DFT results

Zn2ZrY (P4/mmm, tetragonal) | r2SCAN | formation energy: -0.3 eV/atom
Bi2CoO7S (Pbcm, orthorhombic), (100)-oriented surface, terminated by a half layer of O over S, a half layer of O and 2 O, from the bulk band edges | HSE06 | surface electron affinity χ: 4.0 eV
ZnSr (P6_3/mmc, hexagonal) | r²SCAN+rVV10 | magnetic moment per atom: 0.0 μ_B/atom
Sb4Se3 (R-3m, rhombohedral), +1.5% biaxial strain in the (0001) plane | rev-vdW-DF2 | strain energy Es: 2.786 meV atom⁻¹ | average in-plane stress (tensile positive): 1.079 GPa
NiCaGe3 (I4mm, tetragonal), (100)-oriented surface, no spin | r2SCAN | work function Φ: 4.0 eV
film of tetragonal TiAl3(101) on orthorhombic W2C(010) | r²SCAN+rVV10 | ideal work of separation: 4.82 J/m² | minimum interfacial distance: 1.95 angstrom | Φ(film) − Φ(substrate): -0.31 eV
MgBiSrBaO6 (F-43m, cubic) | r2SCAN | absorptive part of the interband relative permittivity at 3 eV: 0.81 | absorptive part of the interband relative permittivity at 5 eV: 1.1
SnPtS (Pca2_1, orthorhombic) | HSE06 with spin–orbit coupling | relaxation-time-normalized electrical conductivity of the undoped crystal parallel to the a axis at 600 K: 0.00030 ×10¹⁸ per Ω m s | relaxation-time-normalized electrical conductivity of the undoped crystal parallel to the a axis at 900 K: 0.018 ×10¹⁸ per Ω m s | σb/τ (undoped, 600 K): 0.00043 ×10¹⁸ per Ω m s | σb/τ (undoped, 900 K): 0.026 ×10¹⁸ per Ω m s | undoped conductivity σ along lattice vector c divided by scattering time τ at 600 K: 0.00040 ×10¹⁸ per Ω m s | undoped conductivity σ along lattice vector c divided by scattering time τ at 900 K: 0.023 ×10¹⁸ per Ω m s
B2 IrAl (Pm-3m), Mo substituting for Al, 1 in 16 | r2SCAN | ΔE_sub: 3.7 eV
ScHo2K3Te6 (C2/m, monoclinic) | r²SCAN+rVV10 shifted to the HSE06 gap | n(0): 2.50 | optical dielectric constant: 6.27 | index of refraction at 589 nm: 2.80 | long-wavelength refractive-index anisotropy: 0.190 | optical birefringence at 589 nm: 0.345 | optical absorption edge at 1 μm⁻¹ (direct transitions only): 2.62 eV
VCu3Te3Se (R3m, rhombohedral) | r2SCAN | Cu RMS displacement per axis at 298 K: 0.119 angstrom | V RMS displacement per axis at 298 K: 0.089 angstrom | Te RMS displacement per axis at 298 K: 0.104 angstrom | Se RMS displacement per axis at 298 K: 0.104 angstrom
PtPd2Ni (P4mm, tetragonal) | r2SCAN | magnetic moment per atom: 0.5 μ_B/atom
Zn4MnZr (F-43m, cubic), neutral Mn vacancy (V_{Mn}), 24-atom cell, from the pure elements | PBEsol | formation energy E_f: 1.8 eV
Hf3CN (Fddd, orthorhombic), (013)-oriented surface | r2SCAN | γ_surf: 2.0 J/m²
Nb2CoS6 (P-1, triclinic), at 300 K | r²SCAN+rVV10 | lattice thermal conductivity κL in the a direction: 3.0 W m-1 K-1 | lattice thermal conductivity along the b axis: 18 W m-1 K-1 | κL along c: 7.8 W m-1 K-1
indium gallium zinc oxide (InGaZnO4) (P2/m, monoclinic), vacancy–Li complex (V_{Zn}–Li_{Zn}), an ordered alloy | HSE06 (remark: shallow levels aren't counted) | most negative stable charge state: -3 e
Zn17Ho2 (P6_3/mmc, hexagonal) | r2SCAN | n(Ho 5d) per atom summed over filled states: 3.2 | mean energy of the filled holmium 5d states measured from the Fermi level: -2.19 eV | n(Zn 3d) per atom summed over filled states: 10 | mean energy of the filled zinc 3d states measured from the Fermi level: -7.80 eV
BiScSe2 (R-3m) | r²SCAN+rVV10 | reflectivity at 450 nm: 44 % | reflectivity at 550 nm: 36 % | reflectivity at 633 nm: 37 % | reflectivity at 650 nm: 37 %
Sr2PdTeO6 (C2/m) | r2SCAN | Pugh ratio (K/G): 2.78 | longitudinal sound velocity vL: 5.44 km/s | shear wave velocity: 2.68 km/s | mean sound speed: 3.01 km/s | Debye temperature TD: 373 K | glass limit of κ_lat: 1.0 W m-1 K-1
VSr2F7 (P2_1/c, monoclinic) | r²SCAN+U | Pugh ratio (K/G): 2.06 | longitudinal sound velocity vL: 5.44 km/s | shear wave velocity: 2.95 km/s | mean sound speed: 3.29 km/s | Debye temperature TD: 414 K | glass limit of κ_lat: 1.1 W m-1 K-1
SnZn2Mg5 (I4/mcm, tetragonal) | r2SCAN | n(Zn 3d) per atom summed over filled states: 10 | mean energy of the filled zinc 3d states measured from the Fermi level: -7.68 eV | n(Sn 5s) per atom summed over filled states: 1.8 | mean energy of the filled tin 5s states measured from the Fermi level: -7.71 eV | n(Sn 5p) per atom summed over filled states: 4.3 | mean energy of the filled tin 5p states measured from the Fermi level: -2.75 eV
Ga2NiTa6 (P-62m, hexagonal) | r2SCAN | Ta 5d PDOS at EF (states/eV/Ta atom): 0.59 | Ni 3d PDOS at EF (states/eV/Ni atom): 0.50 | Ga 4s PDOS at EF (states/eV/Ga atom): 0.006 | Ga 4p PDOS at EF (states/eV/Ga atom): 0.11
C3H4BrCdN3S (P21/c) | r²SCAN+rVV10 | pressure coefficient of the band gap dE_g/dP: -43.2 meV/GPa | theoretical hydrostatic deformation potential of the gap (dE_g/dlnV): 0.59 eV | theoretical direct band gap deformation potential ∂Eg,dir/∂ln V: 0.62 eV | incompressibility K: 13.5 GPa
Hf2AsPS2 (Imm2, orthorhombic) | r2SCAN | Hf-site Vzz: -6.46 ×10²¹ V/m² | η of the EFG at Hf: 0.76 | Hf NQCC (absolute value): 526 MHz | position of the highest-frequency peak in the hafnium NQR spectrum: 106 MHz | As-site Vzz: 19.0 ×10²¹ V/m² | η of the EFG at As: 0.60
CaBr4 (P-1, triclinic) | r²SCAN+rVV10 | n(Br 4p) per atom summed over filled states: 5.4 | band center ε_4p − E_VBM of occupied Br states: -1.73 eV
MoNi2B4 (Immm) | r2SCAN | Mo 4d PDOS at EF (states/eV/Mo atom): 0.75 | Ni 3d PDOS at EF (states/eV/Ni atom): 0.68 | B 2p PDOS at EF (states/eV/B atom): 0.16
Ti3V2WP6O24 (R3, rhombohedral) | r²SCAN+U shifted to the HSE06 gap | n(0): 1.97 | optical dielectric constant: 3.87 | index of refraction at 589 nm: 1.60 | long-wavelength refractive-index anisotropy: 0.230 | optical birefringence at 589 nm: 0.722 | optical absorption edge at 1 μm⁻¹ (direct transitions only): 1.08 eV
C7H3N3O4 (Pbcn, orthorhombic) | r²SCAN+rVV10 shifted to the HSE06 gap | n(0): 1.90 | optical dielectric constant: 3.61 | index of refraction at 589 nm: 1.99 | long-wavelength refractive-index anisotropy: 0.549 | optical birefringence at 589 nm: 0.632 | Abbe number Vd: 13
Fe14MoSi (Cmmm, orthorhombic) | r2SCAN | n(Mo 4d) per atom summed over filled states: 5.4 | mean energy of the filled molybdenum 4d states measured from the Fermi level: -3.34 eV | n(Fe 3d) per atom summed over filled states: 6.8 | mean energy of the filled iron 3d states measured from the Fermi level: -2.45 eV | n(Si 3p) per atom summed over filled states: 3.3 | mean energy of the filled silicon 3p states measured from the Fermi level: -4.57 eV
Heusler NbRu2Ga (Fm-3m) | SCAN | N(E) within ~0.2 eV of EF: 0.035 states/eV per atom
RuPuB4 (Pbam, orthorhombic) | r2SCAN | magnetic moment per atom: 0.0 μ_B/atom
Ag3SO4F (P-43m, cubic) | HSE06 | theoretical electronic band gap: 2.6 eV